r2SCAN+rVV10 shifted to the HSE06 gap gives AgBr6PuRb (P-31c) an ordinary-ray index of refraction at a wavelength of 589 nm of 1.76 and a refractive index at 589 nm for light polarized along c of 1.86. r2SCAN shifted to the HSE06 gap gives BaO7Os2Rb2 (I4/mmm) an ordinary-ray index of refraction at a wavelength of 589 nm of 3.26 and a refractive index at 589 nm for light polarized along c of 2.63. r2SCAN+rVV10 shifted to the HSE06 gap predicts that ClSe2ThTl (P2_1/m) has a n(589 nm) nearly ⊥ ab of 2.41, a principal refractive index at 589 nm (3° from a) of 2.63 and an index of refraction along b at a wavelength of 589 nm of 2.73. r2SCAN+U+rVV10 shifted to the HSE06 gap gives Cl4KMn (C2/c) a n (λ = 589 nm, E at 37° to c) of 1.69, a principal refractive index at 589 nm (38° from a) of 2.00 and an index of refraction along b at a wavelength of 589 nm of 2.03.